Calculated properties

| Formula | Space group | Functional | Remark | Result |
|---|---|---|---|---|
| Ag1 B1 C4 N1 P3 | R3m, #160 | HSE06 | - | volume of the conventional unit cell (hexagonal axes) 757.3 Å³; number of formula units Z 3 |
| CrB-type ZrAl | Cmcm | r2SCAN | - | volume of the conventional unit cell 157.0 Å³; number of atoms in the cell 8 |
| Ni1 Pt2 Si3 Ti3 | Imm2, #44 | PET-OMat-S (machine-learned potential) | - | volume of the conventional unit cell 292.0 Å³; number of atoms in the cell 18; volume per atom 16.22 Å³ |
| ZrVB4 | Immm | BEEF-vdW | - | volume of the conventional unit cell 109.8 Å³; number of formula units Z 2 |
| Cu4 Mg1 P2 | C2/m, #12 | PET-OMAD-S (machine-learned potential) | - | volume of the conventional unit cell (14 atoms) 187.1 Å³ |
| Ti39S40 | Cm | PBEsol | - | volume of the conventional unit cell (Z = 2) 2277 Å³ |
| Ge7 Si1 | P3m1, #156 | PBEsol | - | volume of the conventional unit cell 180.3 Å³; number of formula units Z 1; volume per atom 22.54 Å³ |
| O8 Si3 Ti1 | P2/m, #10 | r2SCAN | - | volume of the conventional unit cell 101.1 Å³; number of formula units Z 1 |
| rock salt hafnium monocarbide | - | AM05 | - | volume of the conventional unit cell 97.76 Å³; number of atoms in the cell 8; volume per atom 12.22 Å³ |
| Ag3 Au2 | P-1, #2 | r2SCAN | - | volume of the conventional unit cell 173.6 Å³; number of atoms in the cell 10; volume per atom 17.36 Å³ |
| barium zirconium trisulfide | Pm-3m, #221 | r2SCAN | - | volume of the conventional unit cell 127.4 Å³; number of formula units Z 1; volume per atom 25.48 Å³ |
| Al2 Ge1 P4 Zn1 | Pmn21, #31 | r²SCAN+rVV10 | - | volume of the conventional unit cell 321.9 Å³; number of atoms in the cell 16 |
| WMo3S8 | Imm2 | PBE+D3(BJ) | - | volume of the conventional unit cell 415.1 Å³; number of formula units Z 2 |
| Li4ReO4 | I4/m | CHGNet 0.3.0 (machine-learned potential) | doubtful: it relaxed to a cell whose proportions differ from the given one's by over 8% | volume of the conventional unit cell (Z = 2) 174.7 Å³ |
| Al1 Ti1 W1 | Fmm2, #42 | PBEsol | - | volume of the conventional unit cell (36 atoms) 563.2 Å³ |
| Cu1 Ga5 Y1 | P4/mmm, #123 | r2SCAN | - | volume of the conventional unit cell 125.1 Å³; number of formula units Z 1 |
| Mg2 P2 Zn1 | P3m1, #156 | r2SCAN | - | volume of the conventional unit cell (5 atoms) 91.15 Å³ |
| Hg2ZnTe3 | Imm2 | PBE | - | volume of the conventional unit cell 411.7 Å³; number of atoms in the cell 12 |
| NaCl-type strontia | - | r²SCAN+D3(BJ)-ATM | - | volume of the conventional unit cell 136.2 Å³; number of formula units Z 4; volume per atom 17.02 Å³ |
| Cu3Be5Fe2O5 | P3m1 | r2SCAN | - | volume of the conventional unit cell (15 atoms) 132.0 Å³ |
| Hf2 La1 O8 Ta1 | I-4, #82 | PBEsol | - | volume of the conventional unit cell (Z = 2) 289.4 Å³ |
| Co1 Fe4 Ni2 | R-3m, #166 | PBE | - | volume of the conventional unit cell (hexagonal axes) 244.1 Å³; number of formula units Z 3 |
| Ba1 La2 Mg1 Sr8 | Imm2, #44 | PBEsol | - | volume of the conventional unit cell (24 atoms) 1092 Å³ |
| Ag3 Pd3 Pt2 | Amm2, #38 | EAM (force field) | - | volume of the conventional unit cell (Z = 2) 244.1 Å³ |
| Co1 Mn1 Y3 | Pnnm, #58 | PBE | - | volume of the conventional unit cell (Z = 4) 468.2 Å³ |
| Mn1 Pt1 | P4/mmm, #123 | r2SCAN | not the ground state | volume of the conventional unit cell (Z = 1) 30.03 Å³; volume per atom 15.01 Å³ |
| Cl15 Mn1 Th6 | Im-3m, #229 | r²SCAN+rVV10 | - | volume of the conventional unit cell 1353 Å³; number of formula units Z 2 |
| C3 Ge2 Pb5 | P3m1, #156 | SevenNet-l3i5 (machine-learned potential) | - | volume of the conventional unit cell (10 atoms) 240.4 Å³ |
| Al1 As3 Ga2 | Imm2, #44 | PET-OMAD-S+D3(BJ) (machine-learned potential) | - | volume of the conventional unit cell 265.3 Å³; number of formula units Z 2 |
| GeIr2O6 | C2/m | r²SCAN+rVV10 | - | volume of the conventional unit cell 177.3 Å³; number of formula units Z 2 |
| Fe11 Ni1 | P-6m2, #187 | PET-OMat-S (machine-learned potential) | - | volume of the conventional unit cell (12 atoms) 123.8 Å³ |
| W2MoPt | P4/mmm | LDA | - | volume of the conventional unit cell (Z = 1) 60.11 Å³ |